DFT results

When a film of monoclinic Bi2Se3O10(100) on tetragonal CuInSe2(101) is calculated with r2SCAN+rVV10 with HSE06 band edges, the valence-band offset (Bi2Se3O10 minus CuInSe2) is -3.90 eV and the conduction-band offset (Bi2Se3O10 minus CuInSe2) is 0.0479 eV.
When BaGa2Se4 in No. 97 (at 600 K) is calculated with r2SCAN+rVV10, the phonon thermal conductivity is 1.4 W/m·K, the isotopically pure lattice thermal conductivity is 1.4 W/m·K, the phonon thermal conductivity κ_ph in grains of size 100 nm is 1.1 W/m·K, the phononic thermal diffusivity is 0.94 mm²/s, the heat capacity at constant volume (C_v) is 1.44 MJ/(m³ K) and the heat-capacity-weighted anharmonic phonon linewidth as a percentage of frequency is 3.6.
When Sr2Cu2Au in No. 12 is calculated with DFT-r2SCAN, the interband contribution to ε_2 at 0.5 eV is 57, the interband contribution to ε_2 at 0.75 eV is 42, the interband contribution to ε_2 at 1 eV is 27, the interband contribution to ε_2 at 1.25 eV is 20, the interband contribution to ε_2 at 1.5 eV is 15 and the interband contribution to ε_2 at 2 eV is 11.
When RbTlWCl6 in No. 163 is calculated with r2SCAN+U+rVV10, the nearest-neighbour W–Cl distance is 2.40 Å, the nearest-neighbour Tl–Cl distance is 3.19 Å and the nearest-neighbour Rb–Cl distance is 3.26 Å.
When ordered AgInTe1.5Se0.5 in No. 5 is calculated with SevenNet-0 (machine-learned potential), the transverse acoustic velocity v_T in polycrystalline form is 1.257 km/s and the Θ_D (elastic) is 130.9 K.
We ran r2SCAN+rVV10 with HSE06 band edges on an Au vacancy in Ca2AuSb in No. 225 and found that its ε(1+/0) − E_v is 0.36 eV and its E_c − ε(1+/0) is 0.00 eV.
When In3P2 in No. 8 is calculated with r2SCAN+rVV10, the density ρ is 5.17 g cm⁻³, the decomposition energy ΔE_d (compound minus competing phases) is 33 meV/atom, the cohesive energy of the solid is 3.26 eV per atom and the total density of states (TDOS) at E_F is 0.08 per eV per atom.
We ran DFT-r2SCAN on MgRhF6 in R-3 and found that its F-site V_zz is 17.5 ×10²¹ V/m² and its η_Q(F) is 0.15.
When Al2GeSe4 in Cccm is calculated with DFT-r2SCAN, the energy above the convex hull is 119 meV/atom, the cohesive energy of the solid is 3.69 eV per atom and the density ρ is 4.34 g cm⁻³.
We ran r2SCAN with spin–orbit coupling on CB electrons in Ag2CuVTe4 in No. 111 (remark: The undoped crystal's own electrons and holes change the coefficient by 10 μV/K or more up to 10¹⁹ per cm³ at 600 K and up to 10²⁰ at 900 K, and the second set's often at heavier doping and lower temperature too. Those values, of which some even have their sign reversed, hang on the gap, and on giving electrons and holes the same relaxation time. r2SCAN usually makes a gap too narrow) and found that its maximum power factor divided by relaxation time at 300 K is 15 ×10¹⁰ W/(m K² s), its maximum power factor divided by relaxation time at 600 K is 31 ×10¹⁰ W/(m K² s) and its maximum power factor divided by relaxation time at 900 K is 38 ×10¹⁰ W/(m K² s).
We ran r2SCAN with spin–orbit coupling on p-type conduction in BaAu2Se2 in No. 141 and found that its maximum power factor divided by relaxation time at 300 K is 12 ×10¹⁰ W/(m K² s), its maximum power factor divided by relaxation time at 600 K is 28 ×10¹⁰ W/(m K² s) and its maximum power factor divided by relaxation time at 900 K is 39 ×10¹⁰ W/(m K² s).
When YMn2CP in No. 63 is calculated with DFT-r2SCAN, the average volume per atom is 14 Å³/atom.
We ran r2SCAN shifted to the HSE06 gap on SrZnZr2N4 in No. 63 and found that its RI (long-wavelength limit) is 2.76, its high-frequency dielectric constant is 7.62, its optical constant n at 589 nm is 3.10, its Δn (long-wavelength limit) is 0.138, its birefringence at a wavelength of 589 nm is 0.430 and its energy at which direct absorption first reaches 1 per micrometre is 1.88 eV.
We ran DFT-r2SCAN on Th5Sn4 in No. 193 and found that its reflectivity (450 nm) is 53 %, its reflectivity (550 nm) is 57 %, its reflectivity (633 nm) is 55 % and its reflectivity (650 nm) is 56 %.
When Ga3AlPAs3 in R3m is calculated with DFT-PBEsol, the lowest Γ-point phonon frequency excluding acoustic modes (imaginary reported as negative) is 49.56 cm-1.
When ScRh2Si in No. 63 is calculated with DFT-r2SCAN, the shear modulus of elasticity is 77.3 GPa, the modulus of elasticity is 203 GPa, the Poisson ratio is 0.31, the density ρ is 7.77 g cm⁻³, the bulk modulus of elasticity is 176 GPa and the elastic anisotropy (universal index) is 0.32.
When La5O4(TeO3)2Br3 in C2/m is calculated with DFT-r2SCAN, the enthalpy of formation is -2.8 eV per atom.
When Hf3Ni in No. 63 is calculated with DFT-r2SCAN, the unscreened Drude ħω_p is 2.62 eV, the minimum unscreened plasma energy over polarizations is 2.22 eV, the energy of the lowest plasmon mode is 16.63 eV, the −ε′/ε″ (633 nm) is 0.13, the α_s (opaque sample) is 41 % and the luminous transmittance of a 10 nm thick film is 23 %.
When KCaNb2O6 in Cmmm is calculated with TPSS (remark: doubtful: it includes the strain energy of another functional's geometry), the enthalpy of formation is -2.6 eV per atom.
When the orthorhombic FeAl6(100)/cubic YNiBi(110) interface is calculated with r2SCAN+rVV10 (remark: this method failed a lab check: work of separation), the work of separation is 2.33 J/m2.
When MgIn5Te8 in No. 5 is calculated with r2SCAN+rVV10, the Poisson ratio is 0.35, the density ρ is 5.34 g cm⁻³, the bulk modulus of elasticity is 19.1 GPa and the elastic anisotropy (universal index) is 1.0.
We ran DFT (LDA) on chalcopyrite CuInSe2 in I-42d (+2.4% biaxial strain in the (110) plane) and found that its lowest Γ-point phonon frequency excluding acoustic modes (imaginary reported as negative) is 61.42 cm-1.
We ran r2SCAN+rVV10 with HSE06 band edges on the Bi self-interstitial in CaMg2Bi2 in No. 164 (in the growth that favours it most) (remark: further charges may be stable) and found that its formation energy in the +3 charge state with the Fermi level at the valence band maximum is 2.03 eV, its formation energy in the +2 charge state with the Fermi level at the valence band maximum is 2.11 eV, its formation energy in the +1 charge state with the Fermi level at the valence band maximum is 2.33 eV, its formation energy in the -1 charge state with the Fermi level at the valence band maximum is 3.34 eV, its formation energy in the -2 charge state with the Fermi level at the valence band maximum is 4.80 eV and its formation energy in the -3 charge state with the Fermi level at the valence band maximum is 6.16 eV.
When Ba2SmSbO6 in No. 225 is calculated with DFT-HSE06 (remark: 4f levels left out), the calculated bandgap is 5.7 eV.
When Cs3KMn2Br9 in P-3m1 is calculated with r2SCAN+U+rVV10, the enthalpy of formation is -1.6 eV per atom.
When C3H5ClN2S in No. 14 is calculated with rVV10, the average volume per atom is 12 Å³/atom.
When Fe6IrGe in No. 123 is calculated with DFT-r2SCAN, the shear modulus of elasticity is 64.5 GPa, the modulus of elasticity is 171 GPa, the Poisson ratio is 0.33, the density ρ is 9.91 g cm⁻³, the bulk modulus of elasticity is 165 GPa and the elastic anisotropy (universal index) is 2.4.
When CsGa3S5 in No. 14 (at 300 K) is calculated with r2SCAN+rVV10, the median phonon mean free path for heat conduction is 28 nm, the median velocity of the phonons responsible for heat conduction is 1.7 km/s and the median phonon lifetime (heat-carrying modes) is 15 ps.
We ran r2SCAN with HSE06 band edges on Ta on the Rh site in Sr2RhTaO6 in No. 87 (in the growth that favours it most) (remark: further charges may be stable) and found that its defect formation enthalpy with the Fermi energy at midgap is 0.40 eV.
When Pd2AgAu3In3 in No. 189 is calculated with DFT-r2SCAN, the Pd-4d N(E_F) per eV per Pd atom is 0.22, the Ag-4d N(E_F) per eV per Ag atom is 0.039, the Au-5d N(E_F) per eV per Au atom is 0.079, the In-5s N(E_F) per eV per In atom is 0.079 and the In-5p N(E_F) per eV per In atom is 0.31.
We ran DFT-r2SCAN on Zr2GeN4 in No. 122 and found that its average volume per atom is 13 Å³/atom.
We ran r2SCAN+rVV10 on Fm-3m Ag(110) on Cm InGa3N4(010) [wurtzite (11-20)] (remark: this method failed a lab check: work of separation) and found that its work of separation is 1.29 J/m2.